{"compound": "Mn13Na2Ge3", "space_group": "I4/mmm", "method": "r²SCAN", "remark": "the magnetic order is undecided", "magnetization M [μB per atom]": 0.7}
{"compound": "Be2GeSiN4", "space_group": "I-42m", "method": "r²SCAN", "magnetization M [μB per atom]": 0.0}
{"compound": "BiTaTi6", "space_group": "Amm2", "method": "r²SCAN", "magnetization M [μB per atom]": 0.0}
{"compound": "ZnFe14Si", "space_group": "P4/mmm", "method": "r²SCAN", "magnetization M [μB per atom]": 2.2}